DFT results

Q: What does DFT (PBEsol) give for Ir1 Si2 V1 [No. 26]?
A: The unit cell volume is 105.7 Å³ and the number of atoms in the cell is 8.

Q: What does r2SCAN meta-GGA give for Al2 B1 In1 P4 [No. 38]?
A: The volume of the unit cell is 311.3 Å³ and the number of atoms in the cell is 16.